Simulation summary

Li$_2$S (lithium sulfide) (Pnma), -0.5% biaxial strain in the (100) plane by PBEsol+D3(BJ) => calculated band gap 3.83 eV
HfNi$_4$Ga$_3$ (P4/mmm) by r2SCAN meta-GGA => resistivity times mean free path along worst axis 10.7 ×10⁻¹⁶ Ω m²
La$_2$MoO$_6$ (I$\bar{4}$2m) by r2SCAN meta-GGA => highest polar longitudinal frequency 967 cm-1
Mg$_4$SnS$_5$ (Immm) by GGA-PBEsol => volume 18.9 Å³/atom
ordered Hf$_{0.5}$Zr$_{0.5}$O$_2$ (Pc), complex formed by an Al-for-Zr substitution and an Al-for-Hf substitution (AlZr–AlHf), an ordered alloy by HSE06 hybrid DFT (remark: the host may rearrange around Al_Hf–Al_Zr(0); shallow levels aren't counted) => highest stable charge 0 e
ordered Cu$_2$Cd$_{0.5}$Zn$_{0.5}$SnS$_4$ (P$\bar{4}$2m), p-type carriers by r2SCAN with spin–orbit coupling (remark: The undoped crystal's own electrons and holes change the coefficient by 10 μV/K or more up to 10¹⁹ per cm³ at 600 K and up to 10²⁰ at 900 K, and the second set's often at heavier doping and lower temperature too. Those values, of which some even have their sign reversed, hang on the gap, and on giving electrons and holes the same relaxation time. r2SCAN usually makes a gap too narrow. HSE06 gives these bands a gap of 1.13 eV) => Seebeck coefficient at 300 K (doping 1e+18 per cm³) 576 μV/K, Seebeck coefficient at 300 K (doping 1e+19 per cm³) 385 μV/K, Seebeck coefficient at 300 K (doping 1e+20 per cm³) 208 μV/K, Seebeck coefficient at 300 K (doping 1e+21 per cm³) 68 μV/K
Rh$_4$Ga$_3$Sn (I4/mmm) by r2SCAN meta-GGA => states at the Fermi level per eV per atom of its element (Rh 4d) 0.37, states at the Fermi level per eV per atom of its element (Ga 4s) 0.086, states at the Fermi level per eV per atom of its element (Ga 4p) 0.13, states at the Fermi level per eV per atom of its element (Sn 5s) 0.095, states at the Fermi level per eV per atom of its element (Sn 5p) 0.16
YSc2PbN (P4/mmm), face: (0 0 1) by r2SCAN meta-GGA => share of the equilibrium shape on {001} 26 %
double perovskite MgLa$_2$GeO$_6$, C-for-O substitution (CO), 16.7% C by LAK => net spin moment of the cell 2 μB, largest spin moment on one atom 0.800 μB
In$_4$BiSb$_3$ (I4mm), at 0.5 GPa by r2SCAN meta-GGA => change in volume -2.000 %
SnO$_2$(101) (P4$_2$/mnm)/ScAl$_3$N$_4$(010) (Cm) [wurtzite (11-20)] stack by r2SCAN+rVV10 => work of separation 2.58 J/m², shortest distance across 1.72 Å, interface dipole 1.84 eV
Sr$_4$AgSn$_3$ (Pmm2) by r2SCAN meta-GGA => net spin moment (with spin-orbit coupling) 0.79 μB per formula unit
rutile tin dioxide, migration of the $\mathrm{Hf_{Sn}}$–$\mathrm{V_{Sn}}$ pair, net charge -4 by HSE06 hybrid DFT (remark: r2SCAN's barrier changed by -0.36 eV from the smaller supercell to the larger, so it may not be converged in the cell's size) => migration barrier (along [0 0 1]) 3.46 eV, top of the highest hop in which the guest moves 2.73 eV
Ba$_2$TiSi$_2$O$_8$(100) (P4bm)/Bi$_2$GeO$_5$(110) (Cmc2$_1$) stack by r2SCAN+rVV10 => work of separation 0.90 J/m², shortest distance across 2.27 Å, interface dipole 0.49 eV
Ta$_2$V$_{11}$ (R$\bar{3}$m) by r2SCAN meta-GGA => plasma frequency 2.61 eV, rms Fermi velocity 2.15 ×10⁵ m/s, resistivity times mean free path 17.7 ×10⁻¹⁶ Ω m², lowest plasma frequency 2.27 eV, highest plasma frequency 2.76 eV, resistivity times mean free path along best axis 16.1 ×10⁻¹⁶ Ω m²
NaRa$_2$O$_6$Br (Fm$\bar{3}$m) by HSE06 hybrid DFT => lowest optical phonon at the zone centre (negative if imaginary) 91.13 cm⁻¹
CH9Cl2N5 (P21/c) by r2SCAN+rVV10 shifted to the HSE06 gap => refractive index at long wavelengths 1.67, electronic permittivity 2.78, refractive index at 589 nm 1.69, birefringence at long wavelengths 0.060, birefringence at 589 nm 0.062, Abbe number 48
Ag$_3$AsS$_4$ (silver thioarsenate) (Pmn2$_1$), neutral Ag vacancy (VAg), site 4b at 0.23 0.31 0.46, Ag-rich by r2SCAN meta-GGA => unrelaxed formation energy 1.11 eV
SrHg$_2$ (Imma) by r2SCAN meta-GGA => wavelength (dip in reflectance) 420 nm, reflectance (dip in reflectance) 37 %
ZrCu$_4$Al (P6/mmm) by r2SCAN meta-GGA => states at the Fermi level per eV per atom of its element (Zr 4d) 1.78, states at the Fermi level per eV per atom of its element (Cu 3d) 0.18, states at the Fermi level per eV per atom of its element (Al 3p) 0.58
(C$_8$H$_{14}$N$_2$)Br$_2$ (P$\bar{1}$) by r2SCAN+rVV10 => nearest neighbours (H–N) 1.03 Å, nearest neighbours (C–H) 1.08 Å, nearest neighbours (C–C) 1.39 Å, nearest neighbours (H–Br) 2.31 Å
Cu$_3$FeS$_8$ (R$\bar{3}$) by r2SCAN meta-GGA => volume 15.3 Å³/atom
Sr2ZnIrO6 (I4/m) by r2SCAN meta-GGA => volume 12.3 Å³/atom
ordered BeZnTe$_{0.5}$Se$_{1.5}$ (Pm), +1% biaxial strain in the (100) plane by HSE12 => volume 21.6 Å³/atom
HfTiRh2Bi2 (Pm) by r2SCAN meta-GGA => hydrostatic bulk modulus 138 GPa
Ca$_8$CuZn$_2$ (C2/m) by r2SCAN meta-GGA => mean Bader basin volume (Ca) 20.3 Å³, mean Bader basin volume (Cu) 62.9 Å³, mean Bader basin volume (Zn) 60.3 Å³
CeCu4Al8 (I4/mmm) by r2SCAN meta-GGA => log moment slope with log volume 0.66, hydrostatic bulk modulus 109 GPa
Sr3PtAu3 (C2/m) by r2SCAN meta-GGA => states at Fermi level with spin-orbit coupling 0.39 per eV per atom
a-Si$_{0.7}$Ca$_{0.3}$O$_{1.7}$ on top of GaN by r2SCAN with hybrid band edges (remark: a learned potential made the glass; this method failed a lab check: barrier for electrons) => electron barrier 3.05 eV
Sc$_6$Ag$_5$(1 2 1) (Immm) by r2SCAN meta-GGA => work function 3.55 eV
GeOSe (C2) by r2SCAN+rVV10 => elastic constant (C11) 93.9 GPa, elastic constant (C12) 17.3 GPa, elastic constant (C13) 13.3 GPa, elastic constant (C22) 38.7 GPa, elastic constant (C23) 3.2 GPa, elastic constant (C33) 23.3 GPa
NbAl$_5$ (R32) by MACE-MPA-0 (machine-learned potential) => lowest optical phonon at the zone centre (negative if imaginary) 155.6 cm⁻¹